Computed values

We ran PBEsol on orthorhombic Ru3NiAl4 intermetallic (space group Pmmm, #47) and found that its formation energy is -0.69 eV/atom. We ran rev-vdW-DF2 on rhombohedral Ta2GaGe (tantalum gallium germanide) (space group R3m, #160) and found that its formation energy is -0.01 eV/atom. We ran r2SCAN+U on orthorhombic SrCaCoF7 (strontium calcium cobalt fluoride) (space group Pnma, #62) and found that its formation energy is -3.41 eV/atom. We ran mBEEF on rhombohedral Y3MoO6 (yttrium molybdenum oxide) (space group R-3, #148) (remark: doubtful: it includes the strain energy of another functional's geometry) and found that its formation energy is -3.38 eV/atom. When tetragonal Cs2Hg2MnCl4 (cesium mercury manganese chloride) (space group I4/mmm, #139) is calculated with r2SCAN+rVV10, the formation energy is -1.56 eV/atom. When orthorhombic NbMoPt4 intermetallic (space group Pmmm, #47) is calculated with r2SCAN, the formation energy is -0.58 eV/atom. When monoclinic C8H8ClNO2 (space group P21, #4) is calculated with r2SCAN+rVV10, the formation energy is -0.28 eV/atom. We ran r2SCAN on orthorhombic Zr4Al11Si (zirconium aluminum silicide) (space group Pmmm, #47) and found that its formation energy is -0.50 eV/atom. When ScHf3C2O2 (space group P3m1) is calculated with MACE-MPA-0 (machine-learned potential), the formation energy is -1.81 eV/atom. We ran r2SCAN on monoclinic YAg2BiSe4 (yttrium silver bismuth selenide) (space group P2/m, #10) and found that its formation energy is -0.85 eV/atom. When tetragonal SrLa2As2 (strontium lanthanum arsenide) (space group P4/mbm, #127) is calculated with r2SCAN+rVV10, the formation energy is -1.39 eV/atom. We ran PET-MAD-S 1.6 (machine-learned potential) on tetragonal Nb3Al2 intermetallic (space group P4/mbm, #127) and found that its formation energy is -0.32 eV/atom. When tetragonal Sc4ZrRh5 intermetallic (space group P4/mmm, #123) is calculated with r2SCAN, the formation energy is -1.04 eV/atom. When orthorhombic Ag3P2O7 (space group Imma, #74) is calculated with r2SCAN, the formation energy is -1.50 eV/atom. We ran PBEsol on BaCaZnAs2 (space group Cmc21) and found that its formation energy is -1.01 eV/atom. We ran PBEsol on tetragonal CuInSiS4 (space group I-4, #82) and found that its formation energy is -0.60 eV/atom.